DFT results

Calculations on infinite-layer LaNiO2 (-2.4% biaxial strain parallel to (001)) with HSEsol (remark: doubtful) yield a strain energy per atom of 18.87 meV/atom and a ⟨σ_∥⟩ (tension positive) of -10.95 GPa. With r²SCAN + SOC, we obtain for trigonal Ti3VIn2 (P-3m1, No. 164) a magnetocrystalline anisotropy energy per unit volume of -0.11 MJ/m³, a magneto-crystalline anisotropy energy E_MCA of -0.075 meV per magnetic atom and a spin magnetization of 0.09 T. Calculations on orthorhombic BaO3 (Aea2, No. 41) with r2SCAN yield a 44 component of the elastic stiffness tensor in Voigt notation of 11.4 GPa, a 55 component of the elastic stiffness tensor in Voigt notation of 19.7 GPa and a 66 component of the elastic stiffness tensor in Voigt notation of 22.9 GPa. With r²SCAN+rVV10, we obtain for orthorhombic La3P2Se (Immm, No. 71) a cell volume per atom of 27.7 A^3/atom. Calculations on hexagonal TlBi2 (P6/mmm, No. 191) with PBEsol + SOC yield an energy below which phonons contribute half of the electrical resistivity at 77 K of 4.2 meV. With r²SCAN+U+rVV10, we obtain for orthorhombic Tl2VBr4 (Pbam, No. 55) a valence band edge splitting ΔE_v between spin channels of 1.20 eV and an E_CBM(opposite spin) − E_CBM of 0.08 eV. With r2SCAN, we obtain for Zr2Ni3 (Cmce) an E_form of -0.37 eV per atom. Calculations on tetragonal Sr2AuZn4Ge3 (P-4m2, No. 115) with r2SCAN yield a zz component of the Sr electric-field-gradient tensor in its principal axis system of -2.43 ×10²¹ V/m², a (V_xx − V_yy)/V_zz at the Sr site of 0.58, an absolute value of the nuclear quadrupole coupling constant of strontium of 17.9 MHz and a highest-frequency Sr NQR line of 2.91 MHz. With r²SCAN+U+rVV10, we obtain for monoclinic CoAsO4 (C2/m, No. 12) a hole DOS effective mass of 12 m₀, a hole effective density of states (Nv) at room temperature of 1.1e+21 cm^-3 and a valence-band separation E_v1 − E_v2 of 0.31 eV. With HSE06, we obtain for interstitial O in amorphous ZrSiO4 (mean over sites) (remark: this method failed its lab check; a learned potential made the glass) a (0/2−) transition level above the valence band of 2.15 eV and a (0/2−) transition level below the conduction band of 3.42 eV. Calculations on CaHF (F-43m) with r2SCAN yield a formation energy relative to the convex hull of 24 meV/atom, a cohesive energy of 4.20 eV per atom and a mass per unit volume of 2.50 g/cm3. Calculations on orthorhombic La2CuInS5 (Pnma, No. 62) with r2SCAN yield a formation energy relative to the convex hull of 0.0 meV/atom, a cohesive energy of 4.91 eV per atom and a mass per unit volume of 5.26 g/cm3. With r2SCAN, we obtain for tetragonal Ti5Tc4Cu (P4/mmm, No. 123) a cell volume per atom of 14.7 A^3/atom. Calculations on monoclinic LaSnF7 (P2_1, No. 4) with r2SCAN yield a Bader volume averaged over La sites of 17.9 Å^3, a Bader volume averaged over Sn sites of 9.2 Å^3 and a Bader volume averaged over F sites of 16.2 Å^3. Calculations on orthorhombic La2Ni2Ga3Sn (Cmmm, No. 65) with r2SCAN yield a 4s orbital population per Ga atom (occupied states) of 1.1, a centroid of the occupied Ga 4s PDOS (E_F = 0) of -6.30 eV, a 4p orbital population per Ga atom (occupied states) of 2.2, a centroid of the occupied Ga 4p PDOS (E_F = 0) of -2.32 eV, a 5s orbital population per Sn atom (occupied states) of 1.3 and a centroid of the occupied Sn 5s PDOS (E_F = 0) of -7.93 eV. With r2SCAN, we obtain for orthorhombic CuAlZrS4 (Imma, No. 74) a Bader volume averaged over Cu sites of 14.2 Å^3, a Bader volume averaged over Al sites of 4.8 Å^3, a Bader volume averaged over Zr sites of 12.2 Å^3 and a Bader volume averaged over S sites of 25.5 Å^3. Calculations on hexagonal Hf3Zr3AlSb2 (P-62m, No. 189) with r2SCAN yield a NN Hf–Al separation of 2.70 Å, a NN Hf–Sb separation of 2.92 Å and a NN Zr–Al separation of 3.02 Å. Calculations on monoclinic Mg2Pd3O8 (C2/m, No. 12) (T = 600 K) with r2SCAN yield a wavenumber below which modes carry 50% of the heat in a polycrystal with 100 nm grains of 105 1/cm and a wavenumber below which modes carry 90% of the heat in a polycrystal with 100 nm grains of 220 1/cm. Calculations on orthorhombic Sc4CoRh3 (Pmmm, No. 47) with r²SCAN + SOC yield an orbital magnetic moment of cobalt with spins along the a axis of 0.044 μ_B and a Co orbital magnetic moment (spin quantization axis along c) of 0.041 μ_B. With r2SCAN, we obtain for the (001) surface plane of triclinic LaAg(SeO4)2 (P-1, No. 2) (terminated by O over O and O, from the bulk band edges) a surface IP of 7.27 eV. With PBEsol, we obtain for trigonal Co5Ni2Si2Ge2 (P3m1, No. 156) a cell length a of 3.848 Å, a c of 9.717 Å, a mass per unit volume of 8.174 g/cm3, a mean nearest-neighbour distance of 2.310 Å, a min. Si–1NN distance of 2.236 Å and a longest Si–neighbour distance in the first coordination sphere of 2.615 Å. With r2SCAN, we obtain for BaRhGa2 (Cmcm) a zz component of the Ga electric-field-gradient tensor in its principal axis system of 8.45 ×10²¹ V/m², a (V_xx − V_yy)/V_zz at the Ga site of 0.13, an absolute value of the nuclear quadrupole coupling constant of gallium of 34.9 MHz and a highest-frequency Ga NQR line of 17.5 MHz. With r2SCAN, we obtain for Sr2MgCrO6 (I4/m) a softest optical mode frequency at q = 0 (negative if unstable) of 18.04 1/cm. With HSE06 + SOC, we obtain for holes in Y4Al2O9 (P21/c) (remark: The holes are so heavy that they may hop rather than move in bands, which the calculation assumes) a thermopower at 900 K for a doping level of 1e+18 cm⁻³ of 858 μV/K, a thermopower at 900 K for a doping level of 1e+19 cm⁻³ of 660 μV/K, a thermopower at 900 K for a doping level of 1e+20 cm⁻³ of 462 μV/K and a thermopower at 900 K for a doping level of 1e+21 cm⁻³ of 263 μV/K. Calculations on triclinic ScPSe3S (P-1, No. 2) with r²SCAN+rVV10 yield a single-layer thickness (outermost atoms, center to center) of 5.27 Å, a stacking period per layer in the parent crystal of 6.85 Å and a shortest interatomic distance between layers of 3.68 Å. Calculations on tetragonal Fe2RhPt (P4/mmm, No. 123) with r2SCAN yield a calculated E_gap of 0.00 eV. Calculations on electrons in CsNbN2 (Fd-3m) with r²SCAN + SOC yield a thermopower at 900 K for a doping level of 1e+18 cm⁻³ of -614 μV/K, a thermopower at 900 K for a doping level of 1e+19 cm⁻³ of -417 μV/K, a thermopower at 900 K for a doping level of 1e+20 cm⁻³ of -232 μV/K and a thermopower at 900 K for a doping level of 1e+21 cm⁻³ of -115 μV/K. Calculations on orthorhombic TaAu3 (Pmmn, No. 59) with PBEsol+SOC yield a DOS within ~0.4 eV of E_F of 0.402 states/eV per atom. Calculations on monoclinic GaTiAsO6 (Pc, No. 7) with r²SCAN+rVV10 yield an E_form of -2.26 eV per atom. Calculations on the (001) surface plane of orthorhombic SrCuScTe2S (Cmcm, No. 63) (terminated by a half layer of SrCuS over Te) with r2SCAN yield an outward shift δz of outer Sr atoms with respect to mid-slab of -0.40 Å, an outward shift δz of outer S atoms with respect to mid-slab of -0.06 Å and an outward shift δz of outer Cu atoms with respect to mid-slab of -0.35 Å. With HSE06, we obtain for monoclinic Ba2RhOF6 (Cc, No. 9) a calculated smallest direct gap of 1.83 eV. Calculations on tetragonal La5Fe2Au (I4/mcm, No. 140) with r2SCAN yield a cell volume per atom of 28.1 A^3/atom.